formula  symmetry  functional  phonon entropy Sph(50 K) [J/(mol K)]  phonon entropy Sph(100 K) [J/(mol K)]  phonon entropy Sph(200 K) [J/(mol K)]  phonon entropy Sph(298 K) [J/(mol K)]  phonon entropy Sph(600 K) [J/(mol K)]  phonon entropy Sph(1000 K) [J/(mol K)]
orthorhombic Bi(SeO3)Cl  Pnma  r2SCAN  25.2  64.8  127.2  173.4  266.4  339.6